We ran DFT-r2SCAN on SrCo2Al9 (P6/mmm, No. 191) and found that its Vzz(Sr) is -1.66 ×10²¹ V/m², its ηQ(Sr) is 0.00, its absolute value of the nuclear quadrupole coupling constant of strontium is 12.2 MHz, its highest Sr NQR frequency is 2.04 MHz, its Vzz(Co) is -2.72 ×10²¹ V/m² and its ηQ(Co) is 0.00.

We ran DFT-r2SCAN on Ba3Rh2O9 (R-3c, No. 167) and found that its Vzz(Ba) is -2.22 ×10²¹ V/m², its ηQ(Ba) is 0.85, its absolute value of the nuclear quadrupole coupling constant of barium is 12.7 MHz, its highest Ba NQR frequency is 7.06 MHz, its Vzz(Rh) is -1.47 ×10²¹ V/m² and its ηQ(Rh) is 0.00.

We ran DFT-r2SCAN on Nb2MoRh (P4/mmm, No. 123) and found that its Vzz(Nb) is 2.33 ×10²¹ V/m², its ηQ(Nb) is 0.84, its absolute value of the nuclear quadrupole coupling constant of niobium is 18.0 MHz, its highest Nb NQR frequency is 2.82 MHz, its Vzz(Mo) is -7.33 ×10²¹ V/m² and its ηQ(Mo) is 0.00.

When Na3ScAl2Se6 (C2/m) is calculated with DFT-r2SCAN, the Vzz(Sc) is 0.52 ×10²¹ V/m², the ηQ(Sc) is 0.05, the absolute value of the nuclear quadrupole coupling constant of scandium is 2.79 MHz, the highest Sc NQR frequency is 0.598 MHz, the Vzz(Al) is -0.07 ×10²¹ V/m² and the ηQ(Al) is 0.47.

When Hg5Sb2Br5 (P-1) is calculated with r2SCAN+rVV10, the Vzz(Sb) is 42.7 ×10²¹ V/m², the ηQ(Sb) is 0.03, the absolute value of the nuclear quadrupole coupling constant of antimony is 561 MHz and the highest Sb NQR frequency is 168 MHz.

We ran r2SCAN+rVV10 on AgInI4 (I-4, No. 82) and found that its Vzz(I) is 50.1 ×10²¹ V/m², its ηQ(I) is 0.66, its absolute value of the nuclear quadrupole coupling constant of iodine is 833 MHz and its highest I NQR frequency is 233 MHz.

We ran DFT-r2SCAN on marcasite-type NiSe2 (Pnnm) and found that its Vzz(Ni) is 1.58 ×10²¹ V/m², its ηQ(Ni) is 0.39, its absolute value of the nuclear quadrupole coupling constant of nickel is 6.18 MHz, its highest Ni NQR frequency is 3.17 MHz, its Vzz(Se) is 41.7 ×10²¹ V/m² and its ηQ(Se) is 0.14.

When PHF4 (P21/c) is calculated with r2SCAN+rVV10, the Vzz(P) is -8.94 ×10²¹ V/m², the ηQ(P) is 0.37, the Vzz(H) is 1.72 ×10²¹ V/m², the ηQ(H) is 0.02, the absolute value of the nuclear quadrupole coupling constant of hydrogen is 0.119 MHz and the highest H NQR frequency is 0.090 MHz.